Simulation summary

tetragonal ZrO2 was studied in DFT (PBE), where its conventional cell volume (Z = 2) equals 69.29 Å³. Within PET-OMat-S (machine-learned potential), rhombohedral Al3GaP2As2 (No. 160) is found to have a conventional cell volume (hexagonal axes, 24 atoms) of 532.7 Å³. Within PET-OMat-S (machine-learned potential), TaNb5N6 (P-62m) is found to have a conventional cell volume of 130.8 Å³, a number of formula units Z of 1 and a volume per atom of 10.90 Å³. cubic BaPdF6 (No. 225) was studied in HSE12s, where its conventional cell volume equals 703.0 Å³ and its number of formula units Z equals 4.